Calculated properties

HSE06 gives Y7Al24NbO48 in P1 a calculated band gap of 2.81 eV.
B1WC gives ordered Cd0.25Hg0.5Zn0.25Te in P-4m2 (+2% equibiaxial strain in (110), other strain components zero) a calculated band gap of 0.50 eV.
HSE06 gives Rb2Bi2Ga2O7 in P-3m1 a calculated band gap of 4.54 eV.
r2SCAN gives PrPt in Pnma (remark: 4f levels left out) a calculated band gap of 0.00 eV.
r2SCAN predicts that Sr4HgAs2S2 in I4/mmm has a calculated band gap of 0.44 eV.
r2SCAN+U+rVV10 gives AgNiBr4 in P2/m a calculated band gap of 0.00 eV.
HSE06 predicts that C6H8O6U in P-1 has a calculated band gap of 4.67 eV.
HSE06 predicts that orthorhombic sodium tantalate in Pnma has a calculated band gap of 4.21 eV. As measured, NaTaO3 (Pnma) has a band gap of 4.1 eV (orthorhombic, direct).
HSE06 predicts that Ca2RuInN in P4/mmm has a calculated band gap of 0.00 eV.
HSE06 gives CdZnPBr in Pna2_1 a calculated band gap of 2.42 eV.
HSE06 gives pyromorphite (lead chlorophosphate) a calculated band gap of 4.65 eV.
HSE06 predicts that AuSnSb2 in Cmmm (at a pressure of 0.5 GPa) has a calculated band gap of 0.00 eV.